Computed values

At3Ga (space group C2/m) / r2SCAN+D3(BJ) / unit cell volume 629.8 Å³ / number of formula units Z 4 / volume per atom 39.36 Å³
Fe3Co10Pt (space group P3m1) / PET-OMat-S (machine-learned potential) / unit cell volume 160.5 Å³ / number of formula units Z 1
Br4CaCl2Li2Mg (space group P1) / DFT-PBEsol / unit cell volume 240.1 Å³ / number of formula units Z 1 / volume per atom 24.01 Å³
Ca2MgPd4As3 (calcium magnesium palladium arsenide) (space group P-4m2) / DFT (r2SCAN) / unit cell volume (10 atoms) 189.9 Å³